Computed values

| Compound | Space group | System | Theory | Remark | Result | expt. |
|---|---|---|---|---|---|---|
| O2 Rb2 Zn1 | I4/mmm | - | DFT (r2SCAN) | - | density ρ 3.860 g/cm³; average distance from each atom to its closest neighbor 2.174 Å; a 4.124 Å; c-axis length 13.57 Å; mean distance between the rubidium site and the 5 closest atoms 2.925 Å | - |
| Al1 As2 Li1 Na2 | Cmce | - | DFT (r2SCAN) | - | m*h,a 0.44 m₀; effective hole mass along the crystallographic c axis 0.52 m₀; hole effective mass along b 3.0 m₀ | - |
| Al2Se3 | Cc | Mn on Al's site, site 4a at 0 0.07 0 | r2SCAN with HSE06 band edges | - | E_ZPL (electron capture, initial charge 0) 2.26 eV; E_rel (e⁻ capture at q = 0) 0.29 eV; average phonon energy for electron capture in charge state 0 35 meV; peak emission energy Eem for electron capture at charge 0 (if radiative) 1.98 eV | - |
| Mg2 O4 Pd1 (110) | Cmmm | top layer a half layer of Mg, then 2 O, from the bulk band edges | hybrid DFT (HSE06) | - | surface EA 1.20 eV | - |
| O4 Pa1 U1 | P4/mmm | - | hybrid DFT (HSE06) | - | calculated band gap Eg 0.12 eV | - |
| Cu2 Se2 Sn1 Te2 Zn1 | P1 | P1 order with 67% unlike pairs | PET-OMat-S (machine-learned potential) | - | energy relative to the C2 ordering -1.741 meV/atom | - |
| rock-salt YbS | - | - | optB86b-vdW | - | compression modulus 69 GPa | bulk modulus 74 GPa |
| CuGa(SO4)2 | C2/m | - | hybrid DFT (HSE06) | - | calculated band gap Eg 3.75 eV | - |
| Sr2Bi2O7 | Imma | -2.4% uniaxial strain along [001] | hybrid DFT (HSE06) | - | a 7.801 Å; lattice parameter b 10.87 Å; c-axis length 7.682 Å; density ρ 7.189 g/cm³; average distance from each atom to its closest neighbor 2.129 Å; distance from oxygen to the closest atom in its first coordination shell 2.021 Å | - |
| Na13 Nb4 O17 | P-1 | - | DFT (r2SCAN) | - | density ρ 3.81 g/cm³; energy relative to competing phases 22 meV/atom | - |
| Ba1 F12 Sn2 Sr1 | R-3m | - | DFT (PBEsol) | - | electron effective mass m* 0.58 m₀ | - |
| Ga1 In1 O4 Zn1 | P2/m | V(Zn) defect, an ordered alloy | hybrid DFT (HSE06) | the host may rearrange around v_Zn(+1); a lower state of v_Zn(+1) may be missing | spin magnetic moment in the +1 charge state 1 Bohr magnetons | - |
| SrCaCu2O4 | I4/mmm | - | DFT (r2SCAN) | - | energy above the convex hull 26 meV/atom; crystal binding energy relative to isolated atoms 4.83 eV per atom; density ρ 5.32 g/cm³ | - |
| GdPaTe4 | Imm2 | - | r2SCAN+rVV10 | - | calculated band gap Eg 0.00 eV | - |
| V6Fe12Ga5Ge | Cmmm | - | DFT (r2SCAN) | - | formation enthalpy -0.16 eV per atom | - |
| SrCuScSe3 | P21/m | F on Se's site, site 2e at 0.55 0.25 0.84, in the growth that favours it most | r2SCAN with HSE06 band edges | - | E_form (EF at midgap) 1.69 eV | - |